Computed values

r²SCAN predicts that La2Y5Hf6N15 [Cm] has a unit-cell volume (56 atoms) of 771.7 Å³.
HSE gives Li7Ag2 [P-31m] a unit-cell volume of 161.2 Å³, a number of formula units Z of 1 and a volume per atom of 17.91 Å³.
PET-OMAD-S (machine-learned potential) predicts that niobium arsenide [P6_3/mmc] has a conventional cell volume (Z = 2) of 69.59 Å³ and a volume per atom of 17.40 Å³.
r²SCAN predicts that Ac2BiAs [P4/mmm] has a unit cell volume of 149.6 Å³ and a number of atoms in the cell of 4.